compound & symmetry & system & observed & functional & remark & result \\
\hline
Co2P3O10 & C2/c, no. 15 & - & - & r2SCAN+U & - & stiffness matrix element C46 -10.9 GPa \\
Pd4BiSe & Imma, no. 74 & - & - & DFT-r2SCAN & - & Im ε_inter at ħω = 3 eV 13; Im ε_inter at ħω = 5 eV 6.8 \\
CdZn3Se2Te2(11-20) surface & R3m, no. 160 & thickness t = 10.5 Å & - & DFT-HSE06 & - & γ_surf 0.27 J/m² \\
NaCo2As3O10 & P-1, no. 2 & - & - & DFT-HSE06 & - & largest absolute integrated magnetization in any Co atomic sphere 2.63 μB \\
Pt2Se3S & P-3m1, no. 164 & 300 K & - & r2SCAN+rVV10 & - & cubic-to-harmonic force ratio in percent at classical thermal displacements 14; 4ph percentage of the scattering rate of heat-carrying modes 5; tunnelling contribution as a percentage of thermal conductivity 1 \\
PbZn6Te7 & R3m, no. 160 & - & - & MACE-MPA-0 (machine-learned potential) & - & atomic volume 32.0 Å^3/atom \\
La3Cu4Ga7 & C2/m, no. 12 & - & - & DFT-r2SCAN & - & volume-normalized absorption cross section of a small nanosphere in water (400–700 nm) 15 μm²/μm³; volume-normalized absorption cross section of a small nanosphere in water (700–1350 nm) 4.1 μm²/μm³ \\
Ca2YZn & P4mm, no. 99 & - & - & DFT-r2SCAN & - & N(E_F) 0.60 per eV per atom \\
Mg5TiSn2 & C222, no. 21 & - & - & MACE-MPA-0 (machine-learned potential) & - & heat of formation -0.07 eV atom⁻¹ \\
LaZrAs2 & R-3m, no. 166 & - & - & DFT-r2SCAN & - & real dielectric function ε_1(633 nm) 9.0; ε_2 at 633 nm 9.3 \\
TbHoCl3 & C2/m, no. 12 & - & - & r2SCAN+rVV10 shifted to the HSE06 gap & - & real part of the refractive index at 589 nm with the electric field 14° off the a axis 1.75; n(589 nm) at 42° from c 2.53; refractive index n along [010] at λ = 589 nm 3.69 \\
HgMn3Cl8 & R-3m, no. 166 & - & - & r2SCAN+U+rVV10 & - & electron effective mass in the ab plane 0.45 mₑ; m_e*[001] 0.83 mₑ \\
AgBi2CuSe4 & Pmn21 & - & - & r2SCAN+rVV10 & - & m_e* along a 0.37 mₑ; electron effective mass along the b axis 0.87 mₑ; m_e*[001] 2.0 mₑ \\
BaZn2As2 & P-3m1, no. 164 & - & - & DFT-r2SCAN & - & electron effective mass in the ab plane 0.096 mₑ; m_e*[001] 10 mₑ \\
Tl2PbNi2O6 & C2/m & - & - & r2SCAN+U & - & magnetic moment per atom 0.25 μB per atom \\
MoN & P63/mmc & - & - & DFT-r2SCAN & - & ω_p 6.8 eV; v_F,rms 0.72 ×10⁶ m/s; N_↑(E_F) + N_↓(E_F) 0.34 per eV per atom; λ_e-ph 0.76; electron-phonon coupling parameter for transport 0.88; median phonon energy weighted by α_tr²F(ω)/ω 21 meV \\
AlPt2Zn2Ga2 & R-3m, no. 166 & - & - & DFT-PBEsol & - & electronic DOS in a window of about ±0.2 eV centered on the Fermi energy 0.298 states/eV per atom \\
CaZn(CO3)2 & R-3, no. 148 & native Zn interstitial (Zn_i) & - & r2SCAN with HSE06 band edges & further charges may be stable & E_ZPL (hole capture, initial charge +1) 3.21 eV; reorganization energy for hole capture by the q = +1 defect 1.84 eV; mean phonon energy ħω for hole capture at q = +1 59 meV; S (Huang–Rhys, lower bound) for h⁺ capture at q = +1 31.2; classical barrier ΔE_b for non-radiative hole capture in the +1 charge state 0.25 eV; emission peak energy for radiative hole capture in charge state +1 1.37 eV \\
MnAu3Ga & P21/m & - & - & r2SCAN+rVV10 & - & electronic DOS in a window of about ±0.2 eV centered on the Fermi energy 0.283 states/eV per atom; degree of spin polarisation around E_F -8.24 %; largest local spin magnetic moment μ_spin 4.287 μB \\
ScZr2Mn & I4/mmm & - & - & r2SCAN + SOC & - & Sc orbital magnetic moment (spin quantization axis along c) -0.002 μB \\
CrFe3B2 & Fmm2, no. 42 & - & - & DFT-r2SCAN & - & Θ_CW 1530 K \\
CsC2O2 & C2/m, no. 12 & uniaxial strain ε = -1.2% along [010] & - & HSE06+BSE & - & binding energy of the lowest zero-momentum exciton 2.919 eV \\
PbCu2O2 & C2/c, no. 15 & temperature: 900, bands: hse06, carriers: holes, doping: 19 & - & strained cells' levels (r2SCAN, without spin-orbit coupling) & - & valence-band deformation potential 1.2 eV \\
Pm-3m RuAl(100) on P42/mnm NiF2(100) & - & - & - & r2SCAN+rVV10 & this method failed a lab check: work of separation & work of separation per unit area 1.61 J/m² \\
AgCuInF6 & C2/c, no. 15 & - & - & DFT-r2SCAN & - & energy above hull (E_hull) 49 meV/atom; cohesive energy 3.68 eV atom⁻¹; ρ_calc 5.03 g/cm3 \\
RbK2VSe4 & I-42m & - & - & DFT-HSE06 & - & calculated min. direct gap 1.96 eV; calculated SOC-corrected band gap 1.91 eV \\
Pd6InGa & P4/mmm & - & - & DFT-r2SCAN & - & shortest Pd–Ga bond length 2.72 Å; nearest-neighbour Pd–Pd distance 2.72 Å; shortest Pd–In bond length 2.80 Å \\
Rb3PaGe2Te6 & C2/m, no. 12 & - & - & r2SCAN+rVV10 & - & electric field gradient V_zz at Pa 14.8 ×10²¹ V/m²; (V_xx − V_yy)/V_zz at the Pa site 0.02; electric field gradient V_zz at Ge -1.60 ×10²¹ V/m²; (V_xx − V_yy)/V_zz at the Ge site 0.02; size of the Ge NMR quadrupolar coupling C_Q 7.57 MHz; highest NQR transition frequency for Ge 1.26 MHz \\
BIT & I4/mmm, no. 139 & - & Bi4Ti3O12 (phase not stated): band gap 2.9 eV & DFT-HSE06 & - & calculated min. direct gap 3.66 eV; calculated SOC-corrected band gap 2.37 eV; calculated lowest direct energy gap with spin–orbit effects 3.17 eV \\
MgCdHg4S6 & Cm, no. 8 & uniaxial strain ε = -0.8% along [100] & - & DFT-HSE06 & - & calculated band gap 1.36 eV \\
Ba2Ga3Sn & Pmm2, no. 25 & - & - & DFT-r2SCAN & - & nearest-neighbour Ga–Ga distance 2.50 Å; shortest Ga–Sn bond length 2.68 Å; shortest Ba–Ga bond length 3.57 Å \\
TmCuSn & P63/mmc & - & - & r2SCAN + SOC & The undoped crystal's own electrons and holes change the coefficient by 10 μV/K or more up to 10²¹ per cm³ at 300 K, up to 10²¹ at 600 K and up to 10²¹ at 900 K, and the second set's often at heavier doping and lower temperature too. Those values, of which some even have their sign reversed, hang on the overlap, and on giving electrons and holes the same relaxation time. r2SCAN can close a real gap. In the DFT code and without spin-orbit coupling, HSE06 gives these bands no gap & intrinsic thermopower at 300 K with a scattering rate proportional to the density of states 5 μV K⁻¹; intrinsic thermopower at 600 K with a scattering rate proportional to the density of states 8 μV K⁻¹; intrinsic thermopower at 900 K with a scattering rate proportional to the density of states 9 μV K⁻¹ \\